DFT results

crystal & space group & functional & result \\
\hline
CsScTe2 & R-3m & DFT-PBEsol & unit cell volume (hexagonal axes, 12 atoms) 412.8 Å³ \\
low-temperature monoclinic bismuth phosphate & - & DFT-r2SCAN & unit cell volume 296.9 Å³; number of formula units Z 4 \\